First-principles data

1. Mo3Ge2Si4 (I4/mmm), (110) surface, 9.1 Å film: BEEF-vdW DOS within ~0.2 eV of E<sub>F</sub> 0.502 states/eV per atom
2. Ca4Ag3AuP4 (Imm2): mBEEF (remark: doubtful: the gap is so narrow that the bands may be crossed or inverted) calculated VBM–CBM gap 0.09 eV
3. NiCoTe2 (P-4m2): r2SCAN+rVV10 net spin moment 0.00 μ_B/atom
4. Al3P2As (I-4m2): GGA-PBEsol lowest optical phonon frequency at Γ (imaginary shown as negative) 101.8 cm^-1, mean clamped-ion dielectric constant 8.738, isotropically averaged refractive index n(λ → ∞) 2.956
5. V<sub>2</sub>O<sub>3</sub>F (Imma, No. 74): r2SCAN+U net magnetization 0.55 T
6. Ta<sub>2</sub>FeB<sub>2</sub> (Immm, No. 71): r2SCAN meta-GGA tantalum electric field gradient (V<sub>zz</sub>) -3.91 ×10²¹ V/m², quadrupole asymmetry parameter for tantalum 0.61, magnitude of C<sub>Q</sub>(Ta) 299 MHz, highest pure quadrupole resonance frequency of tantalum 61.7 MHz, iron electric field gradient (V<sub>zz</sub>) -5.25 ×10²¹ V/m², quadrupole asymmetry parameter for iron 0.45
7. K<sub>2</sub>NiF<sub>6</sub> (Fm-3m, No. 225): r2SCAN+U electron Fröhlich parameter α<sub>e</sub> 8.56, α<sub>h</sub> 13.2, effective longitudinal optical phonon frequency 29 meV
8. Sc4Zn2InGa (R-3m), (0001) surface, ending in half a plane of Zn over Sc: r2SCAN meta-GGA vacuum work function 3.67 eV
9. interface between Pt(001) and KBr(110): r2SCAN+rVV10 (remark: this method failed a lab check: a work of adhesion's change between two substrates) reversible work per unit area to separate the interface into two free surfaces 0.690 J/m², work of adhesion (limited to the metal's work of cohesion) 0.693 J/m², contact angle 136 deg
10. Sr<sub>2</sub>GeSe<sub>4</sub>(010)/K<sub>2</sub>S(110) stack: r2SCAN+rVV10 work per unit area to separate the interface into two free surfaces 0.476 J/m², minimum distance across the interface d<sub>min</sub> 2.79 Å, interface dipole potential -0.161 eV
11. LaGa<sub>2</sub>Al<sub>2</sub> (I4/mmm, No. 139): r2SCAN meta-GGA magnitude of C<sub>Q</sub>(Ga) 13.0 MHz, highest pure quadrupole resonance frequency of gallium 6.50 MHz, aluminum electric field gradient (V<sub>zz</sub>) -1.27 ×10²¹ V/m², quadrupole asymmetry parameter for aluminum 0.00, magnitude of C<sub>Q</sub>(Al) 4.51 MHz, highest pure quadrupole resonance frequency of aluminum 1.35 MHz
12. Mg<sub>14</sub>MnZn (P-6m2, No. 187): r2SCAN meta-GGA PDOS(E<sub>F</sub>) of manganese 3d orbitals per eV per atom of Mn 0.80, PDOS(E<sub>F</sub>) of zinc 3d orbitals per eV per atom of Zn 0.004
13. amorphous Bi21Si10Te69 oxide: r2SCAN+rVV10 (remark: a learned potential made the glass) isochoric specific heat capacity from harmonic phonons at 100 K 0.173 J/g·K, isochoric specific heat capacity from harmonic phonons at 150 K 0.235 J/g·K, isochoric specific heat capacity from harmonic phonons at 200 K 0.281 J/g·K, isochoric specific heat capacity from harmonic phonons at 250 K 0.315 J/g·K, isochoric specific heat capacity from harmonic phonons at 300 K 0.340 J/g·K, isochoric specific heat capacity from harmonic phonons at 400 K 0.374 J/g·K
14. La<sub>2</sub>PSe (Pmmn, No. 59): r2SCAN+rVV10 real relative permittivity (n² − k²) at 633 nm 4.8, imaginary part of the dielectric function at 633 nm 1.1
15. Cs<sub>2</sub>CaAt<sub>2</sub>Cl<sub>2</sub> (I4/mmm, No. 139): r2SCAN+rVV10 energy separation ΔE to the next valence band 0.00 eV
16. Sr<sub>4</sub>OSe<sub>3</sub> (P4/mmm, No. 123): DSH calculated lowest direct band-gap energy E<sub>dir</sub> 3.464 eV
17. AcCu<sub>2</sub>Al (R-3m, No. 166): r2SCAN meta-GGA ħω_p (intraband, unscreened) 4.88 eV, smallest eigenvalue of the unscreened plasma frequency tensor 3.82 eV, lowest plasmon frequency 12.08 eV, LSPR quality factor −ε′/ε″ (λ = 633 nm) 0.89, solar absorptance of an opaque sample 37 %, daylight transmittance of a 10 nm film 38 %
18. TlCdSbS<sub>3</sub> (Pmn2<sub>1</sub>, No. 31): r2SCAN meta-GGA bulk modulus K 20 GPa
19. Nb<sub>3</sub>Co<sub>2</sub>Mg<sub>3</sub> (P-62m, No. 189): GGA-PBEsol lowest optical phonon frequency at Γ (imaginary shown as negative) 92.41 cm^-1
20. NiPO4 (No. 14): r2SCAN+U E<sub>f</sub> -1.72 eV per atom
21. SrCrF6 (Fm-3m): r2SCAN+U shifted to the HSE06 gap E<sub>onset</sub> (direct absorption, α = 10/μm) 5.44 eV, direct absorption coefficient at 589 nm 0.00 per μm, limiting efficiency of a 0.5-micrometre-thick solar cell based on the direct absorption spectrum 0.6 %
22. Rb<sub>2</sub>CaUSe<sub>4</sub> (P2/m, No. 10): r2SCAN+rVV10 effective hole mass parallel to b 0.59 m_e, effective mass of holes at 14° to the bc-plane normal 16 m_e, hole effective mass m<sub>h</sub>* at 14° from [001] 40 m_e
23. Ba3Pd2Ge4, (110) film, about 8 Å thick (on the ordered crystal's own axes): BEEF-vdW vacuum work function 3.34 eV
24. Ca<sub>3</sub>ScTa<sub>3</sub>N<sub>8</sub> (R-3m, No. 166): r2SCAN meta-GGA E<sub>f</sub> -1.45 eV per atom
25. FeSnIrO6 (P-31c): r2SCAN+U log-log slope of magnetic moment versus volume 0.21, bulk modulus 179 GPa
26. YZrZn<sub>3</sub> (Cmcm, No. 63): r2SCAN meta-GGA width of the hyperbolic region 0.00 eV, mean imaginary dielectric constant ε₂ due to interband transitions at wavelengths of 800 to 2500 nm 34
27. KSc<sub>4</sub>Zr<sub>4</sub>Nb<sub>2</sub>C<sub>9</sub>F<sub>2</sub> (R-3m, No. 166): r2SCAN+rVV10 volume per atom 12.9 Å3/atom
28. spiroffite (Mn<sub>2</sub>Te<sub>3</sub>O<sub>8</sub>): r2SCAN+U E<sub>f</sub> -1.51 eV per atom
29. tellurobismuthite (Bi<sub>2</sub>Te<sub>3</sub>), on the r2SCAN+rVV10 structure: B3LYP (remark: it relaxed far from the starting structure) calculated lowest direct bandgap 1.22 eV [measured: smallest direct gap = 0.18 eV]
30. CsBeUS<sub>4</sub> (P2<sub>1</sub>/m, No. 11): r2SCAN+rVV10 average Bader charge of Cs 0.83 e, average Bader charge of Be 1.66 e, average Bader charge of U 2.20 e, average Bader charge of S -1.17 e
31. amorphous In38Zn30Sn23Hf9 oxide: r2SCAN+rVV10 (remark: a learned potential made the glass) gravimetric density 6.783 g/cm3, E 108.160 GPa, ⟨CN_cation⟩ 5.390, average bond length d<sub>avg</sub> 2.094 Å, formation energy per atom (E<sub>form</sub>) -1.923 eV per atom
32. K3AgNi2F9 (C2/m): r2SCAN+U calculated lowest direct bandgap 0.71 eV